amorphous Al83Lu12Si5 oxide / r2SCAN+rVV10 (remark: a learned potential made the glass) / density: 4.00 g/cm³